Formula & Symmetry & Functional & Remark & Result \\
\hline
Al$_6$MoZr & P4/mmm & BEEF-vdW & - & unit-cell volume 130.0 Å³; number of formula units Z 1 \\
Mo$_2$O$_3$S$_3$ & Cmm2 & r²SCAN+rVV10 & - & unit-cell volume 350.4 Å³; number of atoms in the cell 16 \\
WHfCN & R3m & r2SCAN meta-GGA & - & unit-cell volume (hexagonal axes) 133.0 Å³; number of atoms in the cell 12 \\
SrMgAu2Ge2 & P-3m1 & r2SCAN meta-GGA & - & unit-cell volume (Z = 1) 127.1 Å³ \\
AgOsSc$_2$ & Fm-3m & r2SCAN meta-GGA & - & unit-cell volume (Z = 4) 284.3 Å³ \\
PdAg$_3$Co$_{10}$ & Pm & EAM (force field) & - & unit-cell volume 180.5 Å³; number of atoms in the cell 14; volume per atom 12.89 Å³ \\
ClF$_{2}$Sc & P4/mmm, no. 123 & r2SCAN meta-GGA & - & unit-cell volume (4 atoms) 80.76 Å³; volume per atom 20.19 Å³ \\
Ag$_2$PbO$_2$ (silver plumbite) & C2/c & r2SCAN meta-GGA & - & unit-cell volume (20 atoms) 353.4 Å³ \\
wurtzite CdO & P63mc & PBE+U & - & unit-cell volume 67.31 Å³; number of atoms in the cell 4 \\
AuMoNb$_2$ & Fm-3m & DFT-LDA & - & unit-cell volume (Z = 4) 265.1 Å³ \\
LiCd2GaSe2S2 & Fmm2 & r²SCAN-L & - & unit-cell volume 782.1 Å³; number of atoms in the cell 32 \\
PtSi39 & I-4 & r2SCAN meta-GGA & - & unit-cell volume 1608 Å³; number of atoms in the cell 80 \\
ZnInAlTiN4 & Pc & r2SCAN meta-GGA & - & unit-cell volume (Z = 2) 198.1 Å³; volume per atom 12.38 Å³ \\
AlCoNiCu & Pmmm & DFT-LDA & doubtful: it relaxed to a cell whose proportions differ from the given one's by over 8% & unit-cell volume (4 atoms) 42.98 Å³ \\
LiCu2F5 & Cmcm & r²SCAN+U & - & unit-cell volume 382.1 Å³; number of formula units Z 4 \\
fct iron platinum & - & DFT (PBEsol) & - & unit-cell volume (Z = 1) 26.80 Å³ \\
AlPt$_2$La & R-3m & DFT (PBE) & - & unit-cell volume (hexagonal axes) 695.5 Å³; number of formula units Z 9 \\
C$_5$Si$_9$ & R3m & DFT (PBE) & - & unit-cell volume (hexagonal axes) 524.8 Å³; number of formula units Z 3 \\
MgRhPtSn & I-4m2 & r2SCAN meta-GGA & - & unit-cell volume (8 atoms) 128.8 Å³ \\
Heusler SnMnRu$_2$ & - & r2SCAN meta-GGA & - & unit-cell volume 239.0 Å³; number of atoms in the cell 16 \\
ScI$_3$ (scandium iodide) & P-31m & PBE+D3(BJ) & - & unit-cell volume (8 atoms) 295.6 Å³ \\
Pb$_2$Mo & P6$_2$22 & r2SCAN meta-GGA & - & unit-cell volume (Z = 3) 198.5 Å³; volume per atom 22.06 Å³ \\
VBaS$_2$H & P4/mmm & r2SCAN meta-GGA & - & unit-cell volume 95.41 Å³; number of atoms in the cell 5; volume per atom 19.08 Å³ \\
MoSr$_3$O$_6$ & P2$_1$/c & DFT (PBEsol) & - & unit-cell volume 290.3 Å³; number of atoms in the cell 20 \\
Ba3MgO & Pm-3m & DFT-LDA & - & unit-cell volume 158.9 Å³; number of atoms in the cell 5 \\
cubic spinel zinc thioaluminate & - & HSE06 hybrid DFT & - & unit-cell volume 1007 Å³; number of formula units Z 8 \\
ZnHgCs$_2$F$_6$ & P4/mmm & r²SCAN+rVV10 & - & unit-cell volume 166.9 Å³; number of atoms in the cell 10; volume per atom 16.69 Å³ \\
Al2NP & Cm & PBEsol+D3 & - & unit-cell volume (Z = 4) 235.5 Å³ \\
PbHfO3 & R3c & r2SCAN meta-GGA & - & unit-cell volume (hexagonal axes) 426.3 Å³; number of atoms in the cell 30 \\
CsScS2 & R-3m & DFT (PBEsol) & - & unit-cell volume (hexagonal axes) 297.4 Å³; number of formula units Z 3; volume per atom 24.78 Å³ \\
Sc$_3$SeS$_2$ & Cmcm & HSE06 hybrid DFT & - & unit-cell volume 448.2 Å³; number of formula units Z 4; volume per atom 18.67 Å³ \\
BaSrTi2O6 & Amm2 & MACE-MPA-0 (machine-learned potential) & - & unit-cell volume (20 atoms) 257.6 Å³ \\